## NiBi2SnO6 (Cm)
PBE results
remark: not the ground state
cell volume V (20 atoms): 285.9 Å³
volume per atom: 14.29 Å³